{"compound": "Tl2AgBrCl3", "space_group": "Amm2, No. 38", "method": "r²SCAN+rVV10", "Ag–Cl nearest-neighbor distance [Å]": 2.44, "Ag–Br nearest-neighbor distance [Å]": 2.56, "Tl–Cl nearest-neighbor distance [Å]": 3.25}
{"compound": "La4Y3In4", "space_group": "Immm, No. 71", "method": "r²SCAN", "per-atom electron population of the occupied In(5s) states": 1.2, "mean energy of the filled indium 5s states measured from the Fermi level [eV]": -5.34, "per-atom electron population of the occupied In(5p) states": 2.3, "mean energy of the filled indium 5p states measured from the Fermi level [eV]": -1.40}
{"compound": "Na2MoO4 (sodium molybdate)", "space_group": "P-1, No. 2", "system": "(1 -1 0)-oriented surface", "method": "r²SCAN", "surface ionisation energy [eV]": 7.1}
{"compound": "ReH2Br6", "space_group": "P21/c, No. 14", "method": "r²SCAN+rVV10", "energy separation to the next valence band of the same spin [eV]": 0.00}
{"compound": "CaV(CO3)2", "space_group": "R-3", "system": "at 600 K", "method": "r²SCAN+U", "phonon thermal conductivity (κph) [W/(m·K)]": 3.6, "lattice contribution to thermal conductivity in the isotopically pure limit [W/(m·K)]": 3.6, "lattice contribution to the thermal conductivity with 100 nm grains [W/(m·K)]": 3.0, "lattice component of thermal diffusivity [mm²/s]": 1.1, "CV [MJ/(m³ K)]": 3.12, "Cv-weighted anharmonic phonon linewidth as % of frequency": 3.7}
{"compound": "BiFeO3 (11-20) (R3c)/BaMg2Sb2 (10-11) (P-3m1) junction", "method": "r²SCAN+rVV10", "minimum interfacial distance [Å]": 1.93}
{"compound": "Cr3Al", "space_group": "Pm-3n", "system": "no spin", "method": "r²SCAN", "formation energy per atom [eV per atom]": 0.1}
{"compound": "TlEuW2O8", "space_group": "C2/c", "method": "r²SCAN shifted to the HSE06 gap", "calculated optical absorption onset relative to Eg [eV]": 0.10, "direct absorption edge (α = 10 μm⁻¹) [eV]": 2.94, "direct absorption coefficient at 589 nm [per μm]": 0.00, "ideal PCE at 0.5 μm absorber thickness (direct transitions only) [%]": 7.5}
{"compound": "Ti5TaIr2", "space_group": "P-4m2, No. 115", "method": "r²SCAN", "cell volume per atom [Å3/atom]": 16}
{"compound": "rock-salt SrO", "space_group": "Fm-3m", "method": "rSCAN", "orientationally averaged effective hole mass (harmonic average) [m₀]": 0.882}
{"compound": "V2Mo2O11", "space_group": "R-3m, No. 166", "system": "mobile holes (h⁺)", "method": "HSE06 + SOC", "absolute Seebeck coefficient S(T = 600 K) at doping level N = 1e+18 cm⁻³ [μV/K]": 814, "absolute Seebeck coefficient S(T = 600 K) at doping level N = 1e+19 cm⁻³ [μV/K]": 616, "absolute Seebeck coefficient S(T = 600 K) at doping level N = 1e+20 cm⁻³ [μV/K]": 418, "absolute Seebeck coefficient S(T = 600 K) at doping level N = 1e+21 cm⁻³ [μV/K]": 226}
{"compound": "C9H11MnN9O2", "space_group": "C2/c", "method": "r²SCAN+rVV10 and HSE06", "wavenumber of the most intense infrared band [cm-1]": 3249, "IIR of the strongest band [km/mol]": 3784, "total IR intensity [km/mol]": 11810, "highest polar LO phonon frequency [cm-1]": 3275}
{"compound": "C4H12CaO10", "space_group": "P-1", "method": "HSE06", "calculated energy band gap [eV]": 6.1}
{"compound": "α-NaFeO2-type potassium bismuth sulfide", "method": "r²SCAN + SOC", "remark": "The undoped crystal's own electrons and holes change the coefficient by 10 μV/K or more up to 10¹⁸ per cm³ at 900 K, and the second set's often at heavier doping and lower temperature too. Those values hang on the gap, and on giving electrons and holes the same relaxation time. r2SCAN usually makes a gap too narrow. HSE06 gives these bands a gap of 1.54 eV", "undoped electrical conductivity over relaxation time at 900 K [×10¹⁸ per Ω m s]": 0.012}
{"compound": "rhombohedral lithium tantalate", "system": "F_{i} migration, q=-1", "method": "HSE06", "remark": "this method missed its lab check", "migration energy for three-dimensional diffusion [eV]": 0.58}
{"compound": "K3Li2RhF9", "space_group": "P-3m1", "method": "r²SCAN", "per-atom electron population of the occupied K(3p) states": 6.0, "barycentre of the filled part of the K 3p band referenced to the valence band edge Ev [eV]": -10.60, "per-atom electron population of the occupied Rh(4d) states": 6.7, "barycentre of the filled part of the Rh 4d band referenced to the valence band edge Ev [eV]": -3.37, "per-atom electron population of the occupied F(2p) states": 5.7, "barycentre of the filled part of the F 2p band referenced to the valence band edge Ev [eV]": -2.70}